Simulation summary

[r²SCAN+rVV10] DyTeI [Pmmn]: NN Dy–I separation = 3.03 Å, NN Dy–Te separation = 3.04 Å
[r²SCAN+D3(BJ)-ATM] CuAl3P2Se2 [P-4m2], (001) biaxial strain, ε = +2% (remark: doubtful): static dielectric constant ε0 = 9.3
[DFT-HSE06] Bi2S6O21 [P-1]: theoretical energy gap = 5.95 eV
[r²SCAN+U] murdochite-type PbCu6O8: shear modulus = 42 GPa, Young's modulus (Y) = 116 GPa
[r²SCAN+rVV10 shifted to the HSE06 gap] AmS2Cl2 [C2/m]: refractive index for 589 nm light polarised at an angle of 53° to the a-axis = 1.18, n (E ∥ b, λ = 589 nm) = 1.49, principal refractive index at 589 nm (axis inclined 26° to c) = 2.06
[DFT-r2SCAN] Al4C2.625Si0.375 [R-3m], disordered solid solution (remark: The cell didn't keep the structure that is given, since its atoms lie 0.31 Å (rms) from their sites, so its values are those of a distorted form): avg. interatomic distance for bonded Al–C pairs = 2.10 Å, avg. interatomic distance for bonded Al–Si pairs = 2.46 Å
[r²SCAN shifted to the HSE06 gap] AgCuIn10S16 [P-4m2]: long-wavelength refractive index = 2.59, ε∞ = 6.71, n(589 nm) = 2.79, Δn (long-wavelength limit) = 0.000, birefringence value (Δn) at λ = 589 nm = 0.001, optical absorption edge at 1 μm⁻¹ (direct transitions only) = 2.16 eV
[r²SCAN+rVV10] Y3ZnC3 [Pmma]: Drude plasma frequency = 2.65 eV, Fermi-surface rms average of vF = 4.22 ×10⁵ m/s, resistivity–mean free path product (ρλ) = 31.3 ×10⁻¹⁶ Ω m², ωp,min = 1.61 eV, maximum plasma energy ħω_p = 3.50 eV, product of resistivity and electron mean free path along the most favourable axis = 18.6 ×10⁻¹⁶ Ω m²
[DFT-r2SCAN] ullmannite-type IrSbS: effective e33 along the optimum direction = 0.05 C/m², piezoelectric coefficient d33 maximized over crystal orientation = 0.3 pC/N, maximum shear piezoelectric charge constant = 0.5 pC/N, magnitude of the piezoelectric charge constant under hydrostatic pressure = 0.0 pC/N, longitudinal g_max = 1.8 mV m/N, maximum k_t² = 0.0 %
[r²SCAN+rVV10] alpha-TiCl3, nanosheet, number of layers: 1: maximum atom-resolved spin moment = 0.895 μ_B
[r²SCAN+rVV10] C15H17N3O5 [P21]: electron band mass = 16.00 m_e
[DFT-r2SCAN] Ba2Au15In2 [R-3m]: average interband ε₂ between 800 and 2500 nm = 43
[DFT-r2SCAN] ZrCo2Ga3 [P6/mmm]: CIELAB lightness L* = 74, CIELAB a* = 0.00, b* = 6, chroma (C*ab) = 6
[DFT-r2SCAN] NaLiPd2F6 [R3]: Vzz(Na) = 0.55 ×10²¹ V/m², asymmetry parameter of the electric field gradient at Na = 0.00, Na quadrupolar coupling magnitude = 1.37 MHz, highest Na NQR frequency = 0.686 MHz, Vzz(Li) = 0.05 ×10²¹ V/m², asymmetry parameter of the electric field gradient at Li = 0.00
[r²SCAN+U] CaNi2F6 [P-31m]: shear modulus = 34.5 GPa, Young's modulus (Y) = 91.5 GPa, lateral contraction ratio ν = 0.33, ρ_calc = 3.95 g cm⁻³, incompressibility K = 85.6 GPa, universal anisotropy = 0.83
[DFT-r2SCAN] ScAlCO [R-3m], (0001) facet, outermost layer a half layer of Sc, subsurface O: theoretical E_gap at the surface = 0.62 eV
[r²SCAN+SOC] Co2RhPd [P4/mmm]: spin magnetization = 1.24 T
[DFT-r2SCAN] ordered Mg0.5Zn0.5Ga2 [P-1]: resistivity–mean free path product along the worst axis = 23.9 ×10⁻¹⁶ Ω m²
[DFT-r2SCAN] Ti4Ta2Zn3C3 [C2/c]: Vzz(Ta) = 10.6 ×10²¹ V/m², asymmetry parameter of the electric field gradient at Ta = 0.10, Ta quadrupolar coupling magnitude = 809 MHz, highest Ta NQR frequency = 173 MHz
[DFT-r2SCAN] Cu2MgSiTeSe3 [Cm], (110) surface, ending in half a plane of Mg over Te and, on the other side, ending in half a plane of Mg over Se: avg. surface energy γs = 0.46 J/m^2, mean direction-averaged surface stress (tensile positive) = -0.2 N/m
[spin-polarised G0W0 from HSE06] brunogeierite (Fe2GeO4): energy of the lowest unoccupied d state relative to the CBM (G0W0 on HSE06) = 1.33 eV
[DFT (LDA)] Ni2CuAl [I4/mmm], (001) biaxial strain, ε = +0.5%: V/N = 10.8 Å³ per atom
[Boltzmann equation in the hybrid HSE06] PbHfO4 [Cmmm], temperature: 300, grain: 20: HSE06-BTE ⟨κl⟩ at 300 K = 22.97 W/m·K, LTC in the most thermally resistive direction at 300 K from the phonon Boltzmann equation at the HSE06 level = 17.84 W/m·K, ratio of κL along the most conductive direction to that along the least conductive at 300 K (Boltzmann transport, HSE06) = 1.72, mean relative phonon linewidth at 300 K (BTE, HSE06) = 1.35 %, relative coherence contribution to the lattice thermal conductivity at 300 K (BTE, HSE06) = 1.19 %, average lattice thermal conductivity at 300 K for a grain size of 20 nm (HSE06) = 8.1 W/m·K
[r²SCAN+rVV10 with HSE06 band edges] BiOCl/HgI2 van der Waals heterostructure: barrier height for electrons going from HgI2 to BiOCl = -0.757 eV